Calculated properties

compound & space group & method & result \\
\hline
zinc blende cadmium selenide & F$\bar{4}$3m & PET-OMat-S+D3(BJ) (machine-learned potential) & unit cell volume 229.6 Å³; number of atoms in the cell 8; volume per atom 28.70 Å³ \\
La3GaN & Pm-3m & r2SCAN+rVV10 & unit cell volume 128.8 Å³; number of atoms in the cell 5; volume per atom 25.75 Å³ \\
GaBiSe & P2$_{1}$/m & HSE06+D3(BJ) & unit cell volume (6 atoms) 165.1 Å³ \\
Pt5Zn4Ga & P4/mmm & PBEsol & unit cell volume (Z = 1) 140.8 Å³; volume per atom 14.08 Å³ \\
LuSBr & Pmmn & r²SCAN & unit cell volume (6 atoms) 176.9 Å³; volume per atom 29.48 Å³ \\
cubic SrF2 & Fm-3m & PBEsol & unit cell volume (12 atoms) 191.9 Å³ \\
Mg2CdZn2Se5 & I-4m2 & OFR2 & unit cell volume 495.9 Å³; number of formula units Z 2 \\
Th$_{2}$SnH$_{4}$ & I4/mcm & r²SCAN & unit cell volume (28 atoms) 398.2 Å³; volume per atom 14.22 Å³ \\
InB$_{7}$P$_{8}$ & Pmm2 & PBE+D3(BJ) & unit cell volume (16 atoms) 263.0 Å³ \\
chalcopyrite AgFeSe$_{2}$ & - & PBEsol & unit cell volume (Z = 4) 361.5 Å³ \\
GeSb$_{3}$Se$_{6}$ & R3 & vdW-DF-cx & unit cell volume (hexagonal axes) 820.2 Å³; number of atoms in the cell 30 \\
Cs$_{3}$GaF$_{6}$ & Fm$\bar{3}$m & r²SCAN & unit cell volume (40 atoms) 829.6 Å³; volume per atom 20.74 Å³ \\
Sc$_{7}$O$_{6}$N$_{2}$ & Cmcm & r²SCAN & unit cell volume 667.8 Å³; number of formula units Z 4 \\
BaYSe$_{2}$F & P4/mmm & rev-vdW-DF2 & unit cell volume 136.8 Å³; number of atoms in the cell 5; volume per atom 27.35 Å³ \\
zinc blende mercury selenide & F$\bar{4}$3m & PBEsol & unit cell volume 232.2 Å³; number of atoms in the cell 8; volume per atom 29.03 Å³ \\
MgIn$_{2}$SnO$_{6}$ & R3 & PBEsol & unit cell volume (hexagonal axes) 359.6 Å³; number of atoms in the cell 30; volume per atom 11.99 Å³ \\
Ca2PtO4 & Pbam & vdW-DF-cx & unit cell volume (14 atoms) 175.1 Å³; volume per atom 12.51 Å³ \\
ZrZnAl$_{2}$ & P4/mmm & HSE06 & unit cell volume (4 atoms) 67.31 Å³ \\
PtNi$_{3}$Al$_{4}$ & Im$\bar{3}$m & r²SCAN & unit cell volume (Z = 2) 200.3 Å³ \\
VSiCSn & P3m1 & PBE & unit cell volume (4 atoms) 73.21 Å³; volume per atom 18.30 Å³ \\
C$_{3}$H$_{20}$N$_{4}$Se$_{10}$ & Fmm2 & PET-OMAD-S+D3(BJ) (machine-learned potential) & unit cell volume (Z = 4) 2108 Å³ \\
Pt$_{5}$In$_{2}$Ga & Pbam & GAM & unit cell volume 268.8 Å³; number of formula units Z 2; volume per atom 16.80 Å³ \\
PtPdNi$_{2}$Si$_{4}$ & Pm & PBE & unit cell volume 109.6 Å³; number of atoms in the cell 8 \\
SiO2 & P6222 & PBE+D3 & unit cell volume 124.6 Å³; number of formula units Z 3 \\